{"formula": "amorphous HfAl2O5", "case": "interstitial Na", "xc": "hybrid DFT (HSE06)", "remark": "this method missed its lab check; a learned potential made the glass; only 3 of 6 sites gave a value", "standard deviation over sites of the vertical level above valence band (charge 0 to +1) [eV]": 0.20}
{"formula": "amorphous Al2O3", "case": "Mn on Al's site", "xc": "hybrid DFT (HSE06)", "remark": "this method missed its lab check; a learned potential made the glass", "standard deviation over sites of the vertical level above valence band (charge +1 to 0) [eV]": 0.22, "standard deviation over sites of the vertical level above valence band (charge 0 to -1) [eV]": 0.58, "standard deviation over sites of the vertical level above valence band (charge -1 to 0) [eV]": 0.73}
{"formula": "glassy silicon-oxygen (33.3 at.% Si and 66.7 at.% O)", "case": "hydrogen substituting for oxygen", "xc": "hybrid DFT (HSE06)", "remark": "this method missed its lab check; a learned potential made the glass; HSE06 spreads holes too much in silica", "standard deviation over sites of the vertical level above valence band (charge 0 to +1) [eV]": 0.18, "standard deviation over sites of the vertical level above valence band (charge 0 to -1) [eV]": 0.09, "standard deviation over sites of the vertical level above valence band (charge -1 to 0) [eV]": 0.80}
{"formula": "glassy tantalum-oxygen (28.6 at.% Ta and 71.4 at.% O)", "case": "ytterbium substituting for tantalum", "xc": "hybrid DFT (HSE06)", "remark": "this method missed its lab check; a learned potential made the glass; often inside a band", "standard deviation over sites of the vertical level above valence band (charge 0 to -1) [eV]": 0.17}
{"formula": "glassy silicon-nitrogen-oxygen (40 at.% Si, 40 at.% N and 20 at.% O)", "case": "silver interstitial", "xc": "hybrid DFT (HSE06)", "remark": "this method missed its lab check in oxides; a learned potential made the glass; only 3 of 6 sites gave a value", "standard deviation over sites of the vertical level above valence band (charge +1 to 0) [eV]": 0.34}
{"formula": "glassy aluminum-nitrogen (50 at.% Al and 50 at.% N)", "case": "titanium substituting for aluminum", "xc": "hybrid DFT (HSE06)", "remark": "this method missed its lab check in oxides; a learned potential made the glass", "standard deviation over sites of the vertical level above valence band (charge +1 to 0) [eV]": 0.32, "standard deviation over sites of the vertical level above valence band (charge 0 to +1) [eV]": 0.41}
{"formula": "glassy hafnium-oxygen (33.3 at.% Hf and 66.7 at.% O)", "case": "platinum interstitial", "xc": "hybrid DFT (HSE06)", "remark": "this method missed its lab check; a learned potential made the glass; often inside a band", "standard deviation over sites of the vertical level above valence band (charge +3 to +4) [eV]": 0.26, "standard deviation over sites of the vertical level above valence band (charge +2 to +3) [eV]": 0.16}
{"formula": "glassy gallium-oxygen (40 at.% Ga and 60 at.% O)", "case": "boron substituting for gallium", "xc": "hybrid DFT (HSE06)", "remark": "this method missed its lab check; a learned potential made the glass; only 3 of 6 sites gave a value", "standard deviation over sites of the vertical level above valence band (charge +1 to 0) [eV]": 0.18}